First-principles data

r2SCAN+rVV10 gives RbHgICl2 (Pmmn) a conduction-band effective mass of 0.60 m₀. r2SCAN+rVV10 gives BaTcBr<sub>6</sub> (C2/m) a conduction-band effective mass of 5.50 m₀.